| formula | space group | system | method | remark | result |
|---|---|---|---|---|---|
| (130) Ru2BiBa3O9 surface | C2/c | outermost layer half a layer of O, subsurface Ba3BiRu2O3 | r2SCAN meta-GGA | - | calculated Eg,surf 0.32 eV |
| 2H-tungsten diselenide | - | nickel at an interstitial site (Ni_i) | HSE06 hybrid DFT | further charges may be stable | donor level (1+/0) above Ev 0.56 eV; donor level (1+/0) below Ec 0.96 eV |
| Sc6P5Se | C2/m | - | r2SCAN meta-GGA | - | compression modulus 101 GPa |
| RbTlSn2Cl6 | R3 | - | DFT (PBEsol) | - | minimum optical phonon frequency ω_min at the Γ point (imaginary modes negative) 38.73 cm-1; mean clamped-ion dielectric constant 4.176; static refractive index n(0) averaged over directions 2.043 |
| NbRuIrPt | Pmmm | - | r2SCAN meta-GGA | - | free-carrier plasma energy without interband screening 5.56 eV; smallest principal value of unscreened ħω_p 5.11 eV; lowest bulk plasmon energy 13.23 eV; solar-weighted absorptance of an optically thick sample 37 %; luminous transmittance T_lum for a 10 nm thin film 8 %; hyperbolic window width 0.00 eV |
| LaMg3Rh8 | R3m | - | r2SCAN meta-GGA | - | Fermi-level density of states 0.83 per eV per atom |
| Zn4Au2Sr3 | C2/m | - | r2SCAN meta-GGA | - | elastic constant C44 15.8 GPa; elastic constant C55 16.4 GPa; elastic constant C66 16.2 GPa; elastic constant C15 -8.1 GPa; elastic constant C25 -10.3 GPa; elastic constant C35 -8.2 GPa |
| Sc4CuN3 | P6_3/mmc | - | r2SCAN meta-GGA | - | net spin moment 0.15 μB/atom |